Calculated properties

| Formula | Space group | Theory | Result |
|---|---|---|---|
| NaAgCdGeSe₄ | I4̄ | PBEsol | cell volume V 429.2 Å³; number of atoms in the cell 16 |
| YGa₅N₆ | C2/m | PBE | volume of the conventional unit cell (Z = 2) 258.1 Å³ |
| SrSm | R-3m | PBE | cell volume V (hexagonal axes) 282.5 Å³; number of formula units Z 3 |
| Sc₈In₇HfF₄₈ | R3̄ | r2SCAN | cell volume (hexagonal axes) 2974 Å³; number of atoms in the cell 192 |
| Co₄Be₁₁Si₃ | P3m1 | r2SCAN | unit cell volume 153.7 Å³; number of formula units Z 1 |
| SrAl2As2 | P63/mmc | r2SCAN | volume of the conventional unit cell (Z = 2) 247.8 Å³ |
| BeFeSi | I4mm | r2SCAN | unit-cell volume (6 atoms) 57.24 Å³; volume per atom 9.541 Å³ |
| HfTaCN | P3m1 | PET-MAD-S 1.6 (machine-learned potential) | volume of the unit cell (4 atoms) 45.39 Å³ |
| luzonite Ga₀.₇₅Al₀.₂₅As | - | RPBE+D4 | conventional cell volume (8 atoms) 178.3 Å³; volume per atom 22.29 Å³ |
| HfZr3O8 | Pmmm | PET-OMAD-S (machine-learned potential) | cell volume 129.0 Å³; number of atoms in the cell 12; volume per atom 10.75 Å³ |
| CsAlMo₂O₈ (cesium aluminum molybdate) | P3̄m1 | HSE06 | unit-cell volume 223.8 Å³; number of atoms in the cell 12 |
| AgCuIn₄ | I422 | PBEsol | conventional cell volume 245.4 Å³; number of atoms in the cell 12 |
| ZnHgSeTe | R3m | Stillinger-Weber (force field) | volume of the unit cell (hexagonal axes) 332.3 Å³; number of formula units Z 3 |
| Ta₂Ru₅B₂As | P4/mbm | r2SCAN | unit cell volume 254.4 Å³; number of atoms in the cell 20 |
| ordered cubic perovskite lead indium niobate | - | HISS | cell volume V (Z = 4) 540.7 Å³ |
| Ni₄Zn₃Ge | I4/mmm | MACE-MPA-0 (machine-learned potential) | unit cell volume 194.8 Å³; number of atoms in the cell 16; volume per atom 12.17 Å³ |